DFT (r2SCAN) run on SrCa2Fe2O5Cl2 (I4/mmm, #139) finished: unit cell volume = 348.7 Å³, number of formula units Z = 2, volume per atom = 14.53 Å³
DFT (r2SCAN) run on AgCu2PSe4 (Pmn21, #31) finished: volume of the conventional unit cell (16 atoms) = 348.5 Å³
DFT (r2SCAN) run on Sc4Se5S (C2/m, #12) finished: conventional cell volume = 476.0 Å³, number of formula units Z = 2
DFT (PBEsol) run on LN (LiNbO3) (Pm-3m, #221) finished: cell volume V (Z = 1) = 60.44 Å³